DFT results

Task: estimate the DFT (r2SCAN) result for Sr6Nb2O11 (P1).
Answer: electron density-of-states effective mass 1.6 m_e, effective density of states in the conduction band at 300 K 5.2e+19 cm⁻³, CB1–CB2 separation 0.02 eV, mh* 8.8 m_e, hole DOS mass mdh 10 m_e and NV (300 K) 7.9e+20 cm⁻³

Q: What does DFT (r2SCAN) give for Lu₂Si₂O₇ (P4₃2₁2)?
A: The electron density-of-states effective mass is 0.49 m_e, the effective density of states in the conduction band at 300 K is 8.5e+18 cm⁻³, the CB1–CB2 separation is 0.40 eV, the mh* is 6.8 m_e, the hole DOS mass mdh is 19 m_e and the NV (300 K) is 2.2e+21 cm⁻³.

Q: What does DFT (r2SCAN) give for RaSiN₂ (Cmce)?
A: The electron density-of-states effective mass is 0.31 m_e, the effective density of states in the conduction band at 300 K is 4.4e+18 cm⁻³, the CB1–CB2 separation is 0.54 eV, the mh* is 1.6 m_e, the hole DOS mass mdh is 4.8 m_e and the NV (300 K) is 2.6e+20 cm⁻³.

Task: estimate the DFT (r2SCAN) result for SrSO4 (P21/c).
Answer: electron density-of-states effective mass 0.49 m_e, effective density of states in the conduction band at 300 K 8.6e+18 cm⁻³, CB1–CB2 separation 1.12 eV, mh* 8.2 m_e, hole DOS mass mdh 13 m_e and NV (300 K) 1.2e+21 cm⁻³

Task: estimate the DFT (r2SCAN) result for Mg2Al4Si5O18 (Cccm).
Answer: electron density-of-states effective mass 0.51 m_e, effective density of states in the conduction band at 300 K 9.1e+18 cm⁻³, CB1–CB2 separation 1.71 eV, mh* 3.6 m_e, hole DOS mass mdh 5.4 m_e and NV (300 K) 3.1e+20 cm⁻³

Task: estimate the r2SCAN+rVV10 result for MgGa2Se4 (I-42m).
Answer: electron density-of-states effective mass 0.17 m_e, effective density of states in the conduction band at 300 K 1.8e+18 cm⁻³, CB1–CB2 separation 1.13 eV, mh* 0.77 m_e, hole DOS mass mdh 4.0 m_e and NV (300 K) 2e+20 cm⁻³

Task: estimate the r2SCAN+rVV10 result for K2NiSe2 (Immm).
Answer: electron density-of-states effective mass 3.3 m_e, effective density of states in the conduction band at 300 K 1.5e+20 cm⁻³, CB1–CB2 separation 2.48 eV, mh* 2.8 m_e, hole DOS mass mdh 5.6 m_e and NV (300 K) 3.3e+20 cm⁻³

Task: estimate the DFT (r2SCAN) result for LaUO2(CN2) (Cm).
Answer: electron density-of-states effective mass 5.4 m_e, effective density of states in the conduction band at 300 K 3.1e+20 cm⁻³, energy separation to the next conduction band of the same spin 0.10 eV, mh* 19 m_e, hole DOS mass mdh 16 m_e and NV (300 K) 1.6e+21 cm⁻³

Task: estimate the DFT (r2SCAN) result for Na2VAs2 (Ibam).
Answer: electron density-of-states effective mass 1.4 m_e, effective density of states in the conduction band at 300 K 4.4e+19 cm⁻³, energy separation to the next conduction band of the same spin 0.62 eV, mh* 0.42 m_e, hole DOS mass mdh 3.5 m_e and NV (300 K) 1.7e+20 cm⁻³

Q: What does r2SCAN+U give for MnMg₃₀CaO₃₂ (P4/mmm)?
A: The electron density-of-states effective mass is 0.25 m_e, the effective density of states in the conduction band at 300 K is 3.2e+18 cm⁻³, the energy separation to the next conduction band of the same spin is 1.04 eV, the energy distance to the bottom of the conduction band of opposite spin is 0.05 eV, the mh* is 2.6 m_e and the hole DOS mass mdh is 3.6 m_e.

Task: estimate the r2SCAN+rVV10 result for PuTl₂GeSe₄ (P2/m).
Answer: electron density-of-states effective mass 9.1 m_e, effective density of states in the conduction band at 300 K 6.9e+20 cm⁻³, energy separation to the next conduction band of the same spin 0.01 eV, mh* 0.58 m_e, hole DOS mass mdh 0.95 m_e and NV (300 K) 2.3e+19 cm⁻³

Task: estimate the DFT (r2SCAN) result for HfSrGeO₅ (C2/c).
Answer: electron density-of-states effective mass 0.45 m_e, effective density of states in the conduction band at 300 K 7.7e+18 cm⁻³, CB1–CB2 separation 1.10 eV, mh* 1.1 m_e, hole DOS mass mdh 4.6 m_e and NV (300 K) 2.5e+20 cm⁻³

Task: estimate the r2SCAN+rVV10 result for C5H5N9 (P-1).
Answer: electron density-of-states effective mass 5.0 m_e, effective density of states in the conduction band at 300 K 2.8e+20 cm⁻³, CB1–CB2 separation 0.02 eV, mh* 9.4 m_e, hole DOS mass mdh 11 m_e and NV (300 K) 9.6e+20 cm⁻³

Q: What does r2SCAN+rVV10 give for SbF₃ (P4/nmm)?
A: The electron density-of-states effective mass is 3.5 m_e, the effective density of states in the conduction band at 300 K is 1.6e+20 cm⁻³, the CB1–CB2 separation is 0.00 eV, the mh* is 0.56 m_e, the hole DOS mass mdh is 0.65 m_e and the NV (300 K) is 1.3e+19 cm⁻³.

Task: estimate the DFT (r2SCAN) result for Rb₂F₃ (Cmc2₁).
Answer: electron density-of-states effective mass 9.2 m_e, effective density of states in the conduction band at 300 K 7e+20 cm⁻³, energy separation to the next conduction band of the same spin 0.00 eV, mh* 8.1 m_e, hole DOS mass mdh 12 m_e and NV (300 K) 1.1e+21 cm⁻³

Task: estimate the r2SCAN+rVV10 result for Bi₂Ba₃ (P3̄m1).
Answer: electron density-of-states effective mass 0.61 m_e, effective density of states in the conduction band at 300 K 1.2e+19 cm⁻³, CB1–CB2 separation 1.19 eV, mh* 0.30 m_e, hole DOS mass mdh 0.41 m_e and NV (300 K) 6.7e+18 cm⁻³

Q: What does DFT (r2SCAN) give for W₃Eu₂O₁₂ (C2/c)?
A: The electron density-of-states effective mass is 18 m_e, the effective density of states in the conduction band at 300 K is 1.9e+21 cm⁻³, the energy separation to the next conduction band of the same spin is 0.00 eV, the energy distance to the bottom of the conduction band of opposite spin is 3.56 eV, the mh* is 13 m_e and the hole DOS mass mdh is 8.7 m_e.

Task: estimate the DFT (r2SCAN) result for CuBiSCl₂ (Cmcm).
Answer: electron density-of-states effective mass 0.95 m_e, effective density of states in the conduction band at 300 K 2.3e+19 cm⁻³, CB1–CB2 separation 0.55 eV, mh* 1.9 m_e, hole DOS mass mdh 3.2 m_e and NV (300 K) 1.4e+20 cm⁻³

Q: What does r2SCAN+rVV10 give for C8H5F (P21)?
A: The electron density-of-states effective mass is 6.7 m_e, the effective density of states in the conduction band at 300 K is 4.3e+20 cm⁻³, the CB1–CB2 separation is 0.00 eV, the mh* is 4.2 m_e, the hole DOS mass mdh is 6.6 m_e and the NV (300 K) is 4.2e+20 cm⁻³.

Task: estimate the DFT (r2SCAN) result for CaF₂ (P4₂/mnm).
Answer: electron density-of-states effective mass 0.61 m_e, effective density of states in the conduction band at 300 K 1.2e+19 cm⁻³, CB1–CB2 separation 1.77 eV, mh* 5.2 m_e, hole DOS mass mdh 4.9 m_e and NV (300 K) 2.7e+20 cm⁻³

Task: estimate the DFT (r2SCAN) result for InLiRb₂H₆ (Fm3̄m).
Answer: electron density-of-states effective mass 0.41 m_e, effective density of states in the conduction band at 300 K 6.7e+18 cm⁻³, CB1–CB2 separation 3.56 eV, mh* 0.58 m_e, hole DOS mass mdh 1.4 m_e and NV (300 K) 4.1e+19 cm⁻³

Task: estimate the r2SCAN+rVV10 result for PbFrCl₃ (P4/mbm).
Answer: electron density-of-states effective mass 0.49 m_e, effective density of states in the conduction band at 300 K 8.6e+18 cm⁻³, CB1–CB2 separation 0.10 eV, mh* 0.27 m_e, hole DOS mass mdh 0.26 m_e and NV (300 K) 3.3e+18 cm⁻³

Task: estimate the r2SCAN+rVV10 result for K2CaZr(C2O4)4·8H2O (I-4).
Answer: electron density-of-states effective mass 8.4 m_e, effective density of states in the conduction band at 300 K 6.1e+20 cm⁻³, CB1–CB2 separation 0.41 eV, mh* 6.8 m_e, hole DOS mass mdh 16 m_e and NV (300 K) 1.7e+21 cm⁻³

Q: What does DFT (r2SCAN) give for CuCaBaO₃ (C2/m)?
A: The electron density-of-states effective mass is 6.2 m_e, the effective density of states in the conduction band at 300 K is 3.9e+20 cm⁻³, the energy separation to the next conduction band of the same spin is 0.00 eV, the mh* is 0.79 m_e, the hole DOS mass mdh is 3.5 m_e and the NV (300 K) is 1.6e+20 cm⁻³.

Task: estimate the DFT (r2SCAN) result for Tc4Si7 (P-4c2).
Answer: electron density-of-states effective mass 3.8 m_e, effective density of states in the conduction band at 300 K 1.8e+20 cm⁻³, CB1–CB2 separation 0.00 eV, mh* 0.99 m_e, hole DOS mass mdh 1.1 m_e and NV (300 K) 2.9e+19 cm⁻³

Q: What does r2SCAN+U+rVV10 give for PuMnCsCl₆ (P312)?
A: The electron density-of-states effective mass is 10 m_e, the effective density of states in the conduction band at 300 K is 8.4e+20 cm⁻³, the energy separation to the next conduction band of the same spin is 0.00 eV, the energy distance to the bottom of the conduction band of opposite spin is 1.69 eV, the hole DOS mass mdh is 23 m_e and the NV (300 K) is 2.7e+21 cm⁻³.

Task: estimate the DFT (r2SCAN) result for SrGa2S4 (Cccm).
Answer: electron density-of-states effective mass 0.49 m_e, effective density of states in the conduction band at 300 K 8.5e+18 cm⁻³, CB1–CB2 separation 0.83 eV, mh* 0.99 m_e, hole DOS mass mdh 2.7 m_e and NV (300 K) 1.1e+20 cm⁻³

Task: estimate the DFT (r2SCAN) result for CuMg₂Ba₂P₃ (P6₃/mmc).
Answer: electron density-of-states effective mass 3.3 m_e, effective density of states in the conduction band at 300 K 1.5e+20 cm⁻³, CB1–CB2 separation 0.00 eV, mh* 0.51 m_e, hole DOS mass mdh 1.3 m_e and NV (300 K) 3.8e+19 cm⁻³

Task: estimate the DFT (r2SCAN) result for α-cristobalite SiO₂.
Answer: electron density-of-states effective mass 0.54 m_e, effective density of states in the conduction band at 300 K 9.9e+18 cm⁻³, CB1–CB2 separation 2.96 eV, mh* 2.5 m_e, hole DOS mass mdh 2.2 m_e and NV (300 K) 8.2e+19 cm⁻³

Q: What does r2SCAN+rVV10 give for C₂₀H₂₂CuO₄ (P1̄)?
A: The electron density-of-states effective mass is 16 m_e, the effective density of states in the conduction band at 300 K is 1.6e+21 cm⁻³, the energy separation to the next conduction band of the same spin is 0.52 eV, the energy distance to the bottom of the conduction band of opposite spin is 0.53 eV, the mh* is 2.9 m_e and the hole DOS mass mdh is 5.3 m_e.

Q: What does DFT (r2SCAN) give for Sn₃Ti₇O₂₀ (Cmmm)?
A: The electron density-of-states effective mass is 1.3 m_e, the effective density of states in the conduction band at 300 K is 3.8e+19 cm⁻³, the CB1–CB2 separation is 0.25 eV, the mh* is 2.0 m_e, the hole DOS mass mdh is 1.9 m_e and the NV (300 K) is 6.3e+19 cm⁻³.

Task: estimate the r2SCAN+rVV10 result for Ca₂SrBa₃Te₆ (C2/m).
Answer: electron density-of-states effective mass 0.95 m_e, effective density of states in the conduction band at 300 K 2.3e+19 cm⁻³, CB1–CB2 separation 0.44 eV, mh* 0.63 m_e, hole DOS mass mdh 0.68 m_e and NV (300 K) 1.4e+19 cm⁻³